With r2SCAN+rVV10, we obtain for NiCoTe2 [Ibam] a resistivity × MFP, worst axis of 60.5 ×10⁻¹⁶ Ω m². With r2SCAN, we obtain for Sr2MgPt3As4 [P-4m2] a resistivity × MFP, worst axis of 54.2 ×10⁻¹⁶ Ω m². Calculations on BaInZn [P6̄m2, #187] with r2SCAN yield a resistivity × MFP, worst axis of 52.0 ×10⁻¹⁶ Ω m². With r2SCAN, we obtain for Fe4Ni15Sn [P4/mmm] a resistivity × MFP, worst axis of 20.3 ×10⁻¹⁶ Ω m² and a degree of transport spin polarisation of 73 %. Calculations on Zr5Au4In [P4/mmm] with r2SCAN yield a resistivity × MFP, worst axis of 16.4 ×10⁻¹⁶ Ω m² and a degree of transport spin polarisation of 1 %. Calculations on PdTa [P4/nmm, #129] with r2SCAN yield a resistivity × MFP, worst axis of 20.6 ×10⁻¹⁶ Ω m². Calculations on Ag₂RuSc₃ [P4/mmm, #123] with r2SCAN yield a resistivity × MFP, worst axis of 13.3 ×10⁻¹⁶ Ω m². Calculations on Au₂NiPd₅ [Pbam, #55] with r2SCAN yield a resistivity × MFP, worst axis of 17.6 ×10⁻¹⁶ Ω m² and a degree of transport spin polarisation of 36 %. Calculations on AuPd₈Si₂ [Immm, #71] with r2SCAN yield a resistivity × MFP, worst axis of 17.2 ×10⁻¹⁶ Ω m². With r2SCAN, we obtain for Ag₂Ba₅Rh [C2/c, #15] a resistivity × MFP, worst axis of 65.2 ×10⁻¹⁶ Ω m². With r2SCAN, we obtain for BaPdIn3 [Cmcm] a resistivity × MFP, worst axis of 29.7 ×10⁻¹⁶ Ω m². With r2SCAN+rVV10, we obtain for BiSeY₃ [Pnma, #62] a resistivity × MFP, worst axis of 106 ×10⁻¹⁶ Ω m². With r2SCAN, we obtain for CaGa₃Pt [I4mm, #107] a resistivity × MFP, worst axis of 14.6 ×10⁻¹⁶ Ω m². With r2SCAN, we obtain for Sc5Si3 [P63/mcm] a resistivity × MFP, worst axis of 35.0 ×10⁻¹⁶ Ω m². Calculations on Ti4GeC2S [P-6m2] with r2SCAN yield a resistivity × MFP, worst axis of 22.8 ×10⁻¹⁶ Ω m². With r2SCAN, we obtain for La₅NSn₃ [C2/m, #12] a resistivity × MFP, worst axis of 211 ×10⁻¹⁶ Ω m². Calculations on RhAl5 [I4/mcm] with r2SCAN yield a resistivity × MFP, worst axis of 28.2 ×10⁻¹⁶ Ω m². With r2SCAN, we obtain for LaPdPt₂Si₂ [P3̄m1, #164] a resistivity × MFP, worst axis of 91.2 ×10⁻¹⁶ Ω m². Calculations on Ba2Rh5As4 [Fmmm] with r2SCAN yield a resistivity × MFP, worst axis of 39.4 ×10⁻¹⁶ Ω m². With r2SCAN, we obtain for IrSn₂Ti₆ [P6̄2m, #189] a resistivity × MFP, worst axis of 87.6 ×10⁻¹⁶ Ω m². With r2SCAN, we obtain for AuLa₄Pt₂ [I4₁/amd, #141] a resistivity × MFP, worst axis of 36.5 ×10⁻¹⁶ Ω m². Calculations on Au₂Sr₂Zn [C2/m, #12] with r2SCAN yield a resistivity × MFP, worst axis of 32.2 ×10⁻¹⁶ Ω m². Calculations on Ga₃SnZn₃ [P6₃/mmc, #194] with r2SCAN yield a resistivity × MFP, worst axis of 12.7 ×10⁻¹⁶ Ω m². With r2SCAN, we obtain for CuIr₂Ti₃ [Cmmm, #65] a resistivity × MFP, worst axis of 22.5 ×10⁻¹⁶ Ω m². Calculations on FeIr₂Ta [P4/mmm, #123] with r2SCAN yield a resistivity × MFP, worst axis of 21.3 ×10⁻¹⁶ Ω m². With r2SCAN, we obtain for Cu₃Ga₄PdSr₂ [P4̄m2, #115] a resistivity × MFP, worst axis of 23.4 ×10⁻¹⁶ Ω m². Calculations on Ag₂Al₅ [R3̄m, #166] with r2SCAN yield a resistivity × MFP, worst axis of 9.91 ×10⁻¹⁶ Ω m². With r2SCAN, we obtain for AuLa₄Ni₃ [Pmm2, #25] a resistivity × MFP, worst axis of 19.2 ×10⁻¹⁶ Ω m². With r2SCAN, we obtain for B₄Ir₅Y₂ [Fmmm, #69] a resistivity × MFP, worst axis of 30.4 ×10⁻¹⁶ Ω m². Calculations on Ca₄LaSr [P4/mmm, #123] with r2SCAN yield a resistivity × MFP, worst axis of 67.3 ×10⁻¹⁶ Ω m² and a degree of transport spin polarisation of -34 %. Calculations on CaCuNi [Cm, #8] with r2SCAN yield a resistivity × MFP, worst axis of 29.9 ×10⁻¹⁶ Ω m². With r2SCAN, we obtain for Al₄CoGdSi₂ [P4/mmm, #123] a resistivity × MFP, worst axis of 32.3 ×10⁻¹⁶ Ω m².